First-principles data

Tutton's salt Rb2Ni(SO4)2·6H2O; r2SCAN+U; calculated band gap: 5.0 eV
KMo3Se3 (P63/m), (10-10) surface; the study of adsorption in HSE06+D4 (starting from r2SCAN's structures) (remark: at this coverage); energy change on hydrogen adsorption using the HSE06 hybrid functional with Grimme's D4 dispersion: 0.97 eV; OH adsorption energy (HSE06+D4): 0.44 eV; difference in adsorption energies (H minus OH) at the HSE06-D4 level: 0.53 eV
La2Ag2SiAl (P3m1); PET-OMat-S (machine-learned potential) (remark: without LO-TO splitting); ω_max(Γ): 255 cm-1
FrMnCl3 (P63/mmc); r2SCAN+U+rVV10; conduction-band effective mass parallel to the ab plane: 3.8 mₑ; c-axis electron effective mass: 6.5 mₑ
LaYMo2N6 (Amm2), -2.25% biaxial strain in the (010) plane; DFT (PBEsol); lowest zone-center optical phonon frequency (negative if imaginary): 88.09 cm-1
Ga8Te5Se3 (Pm); PBEsol0; calculated band gap: 1.7 eV
dicalcium plumbide (#62), nitrogen substituting for lead, under the most favorable growth conditions for the defect; r2SCAN with HSE06 band edges; formation energy E_f of the defect with charge +1 for a Fermi level at the top of the valence band: 1.63 eV
BaYAgSTeSe (Cmc21); optB86b-vdW (remark: doubtful: it includes the strain energy of another functional's geometry); enthalpy of mixing ΔH_mix from the Cmcm end members BaYAgSSe2 and BaYAgSTe2: 6.608 meV per atom